DFT results

Within r²SCAN+rVV10, ordered Rb$_{0.75}$Na$_{0.25}$Pb (Cmcm) is found to have a density of 5.70 g/cm³, an energy above competing phases of -9 meV/atom and a cohesive energy of 2.34 eV/atom.
Within PBEsol, body-centered cubic Li is found to have a density of 0.572 g/cm³, a mean distance to the nearest neighbour of 2.969 Å, a lattice constant a of 3.428 Å and a mean distance from the Li site to its 8 nearest neighbours of 2.969 Å. When it is measured, the density is 0.534 g/cm³ (bc cubic, 293 K) and a = 3.491 Å (bcc, 0 K).
Within r2SCAN, Mg6 S5 Se1 (C2/m) is found to have a density of 2.95 g/cm³, an energy above competing phases of 9 meV/atom and a cohesive energy of 3.93 eV/atom.
Within HSE06, Br5 Ca2 I1 K2 (Amm2) is found to have a density of 3.279 g/cm³, a mean distance to the nearest neighbour of 3.024 Å, a lattice constant a of 11.24 Å, a lattice constant b of 4.298 Å, a lattice constant c of 14.36 Å and a mean distance from Br to its 2 nearest neighbours of 2.920 Å.
Within r2SCAN, CuIn (P63/mmc) is found to have a density of 7.964 g/cm³, a mean distance to the nearest neighbour of 2.585 Å, a lattice constant a of 4.176 Å, a lattice constant c of 4.925 Å and a mean distance from the Cu site to its 8 nearest neighbours of 2.646 Å.
Co1 La1 N1 (P4$_2$/mmc) was studied in r2SCAN, where its density equals 7.05 g/cm³, its energy above competing phases equals 172 meV/atom, its cohesive energy equals 5.33 eV/atom and its states at Fermi level equals 0.26 per eV per atom.
Within r2SCAN, Th2Au3 (P4/mbm) is found to have a density of 14.19 g/cm³, an energy above competing phases of 62 meV/atom, a cohesive energy of 5.08 eV/atom and a states at Fermi level of 0.81 per eV per atom.
amorphous Ta65Zr27Si8 oxide was studied in r²SCAN+rVV10 (remark: a learned potential made the glass), where its density equals 6.805 g/cm³, its Young's modulus equals 98.736 GPa, its mean coordination of the cations equals 5.761, its mean bond length equals 1.993 Å and its formation energy equals -3.158 eV/atom.
In2Al2As3Bi (R3m) was studied in r2SCAN, where its density equals 5.368 g/cm³, its mean distance to the nearest neighbour equals 2.558 Å, its lattice constant a equals 4.260 Å, its lattice constant c equals 42.37 Å and its mean distance from the Bi site to its 4 nearest neighbours equals 2.817 Å.
Pd8CuGe2 (Immm) was studied in r2SCAN, where its density equals 10.80 g/cm³, its energy above competing phases equals 27 meV/atom, its cohesive energy equals 4.36 eV/atom and its states at Fermi level equals 0.39 per eV per atom.
Within r2SCAN, Al1 Ba2 Bi1 Se2 Te3 (Cmc2$_1$) is found to have a density of 5.64 g/cm³, an energy above competing phases of 23 meV/atom and a cohesive energy of 3.78 eV/atom.
Ca24 Ni1 O36 Sc12 (Pmmm) (without spin polarization) was studied in r2SCAN, where its density equals 3.80 g/cm³, its cohesive energy equals 5.84 eV/atom and its states at Fermi level equals 0.262 per eV per atom.